{"formula": "Fe7Ge", "sg": "I4/mmm, #139", "xc": "PET-OMat-S (machine-learned potential)", "cell volume V [Å³]": 186.4, "number of formula units Z": 2, "volume per atom [Å³]": 11.65}
{"formula": "perovskite CaNiH3", "xc": "PBEsol", "volume of the unit cell [Å³]": 42.06, "number of atoms in the cell": 5}
{"formula": "bcc Fe", "sg": "Im-3m", "xc": "PBE", "cell volume V [Å³]": 22.97, "number of atoms in the cell": 2, "volume per atom [Å³]": 11.48}
{"formula": "LaLuAl2O6", "sg": "P4/mmm, #123", "xc": "SevenNet-l3i5 (machine-learned potential)", "volume of the conventional unit cell (10 atoms) [Å³]": 104.9, "volume per atom [Å³]": 10.49}
{"formula": "TiTa4NbGe3", "sg": "R3, #146", "xc": "HSE06", "cell volume V (hexagonal axes, Z = 3) [Å³]": 482.8, "volume per atom [Å³]": 17.88}
{"formula": "LiCoTaSe4", "sg": "R3m, #160", "xc": "PBEsol", "unit cell volume (hexagonal axes) [Å³]": 378.6, "number of atoms in the cell": 21, "volume per atom [Å³]": 18.03}
{"formula": "V2AuC", "sg": "R3m, #160", "xc": "HISS", "volume of the unit cell (hexagonal axes) [Å³]": 146.3, "number of formula units Z": 3}
{"formula": "Ca2GaSbO6", "sg": "P4/mmm, #123", "xc": "r2SCAN", "unit-cell volume [Å³]": 118.2, "number of formula units Z": 1, "volume per atom [Å³]": 11.82}
{"formula": "Ir2Te5", "sg": "P-1, #2", "xc": "r2SCAN+rVV10", "unit cell volume [Å³]": 681.5, "number of formula units Z": 4}
{"formula": "YOs2B2", "sg": "Fddd, #70", "xc": "r2SCAN", "conventional cell volume (Z = 8) [Å³]": 582.0, "volume per atom [Å³]": 14.55}
{"formula": "LaTaO4", "sg": "C2/m, #12", "xc": "PBEsol", "volume of the unit cell (24 atoms) [Å³]": 395.8}
{"formula": "GaInPSb", "sg": "Pmm2, #25", "xc": "WC", "conventional cell volume [Å³]": 109.6, "number of formula units Z": 1}
{"formula": "ordered InP0.6As0.4", "sg": "R3m, #160", "xc": "GFN1-xTB (tight binding)", "unit cell volume (hexagonal axes, 30 atoms) [Å³]": 813.4}
{"formula": "LiS", "sg": "P63/mmc", "xc": "HSE06", "unit cell volume (8 atoms) [Å³]": 130.0}
{"formula": "Cs2TaCl6", "sg": "P-3m1, #164", "xc": "vdW-DF-C09", "unit cell volume [Å³]": 251.6, "number of formula units Z": 1}
{"formula": "TiO2(B)", "sg": "C2/m", "xc": "PBEsol", "cell volume V [Å³]": 283.9, "number of atoms in the cell": 24}
{"formula": "Ti5Re4Rh", "sg": "P4/mmm", "xc": "r2SCAN", "unit cell volume (10 atoms) [Å³]": 149.2}
{"formula": "MoO2F2", "sg": "Pmc21, #26", "xc": "r2SCAN+rVV10", "volume of the conventional unit cell [Å³]": 196.1, "number of formula units Z": 2, "volume per atom [Å³]": 19.61}
{"formula": "K2UO4", "sg": "I4/mmm, #139", "xc": "r2SCAN+D3(BJ)", "unit cell volume (Z = 2) [Å³]": 245.4, "volume per atom [Å³]": 17.53}
{"formula": "MoRhPt", "sg": "I4mm, #107", "xc": "MACE-MPA-0 (machine-learned potential)", "unit-cell volume (Z = 2) [Å³]": 91.18}
{"formula": "ZrTiAl", "sg": "P63/mmc, #194", "xc": "r2SCAN", "conventional cell volume (6 atoms) [Å³]": 111.2}
{"formula": "TaCo2Al", "sg": "P4/mmm, #123", "xc": "PBE", "volume of the unit cell [Å³]": 53.05, "number of atoms in the cell": 4}
{"formula": "Ti4CoAg", "sg": "P4/mmm, #123", "xc": "PBEsol", "volume of the unit cell [Å³]": 91.35, "number of atoms in the cell": 6}
{"formula": "Au3Tl2In", "sg": "P63/mmc, #194", "xc": "r2SCAN", "unit-cell volume (Z = 2) [Å³]": 269.2}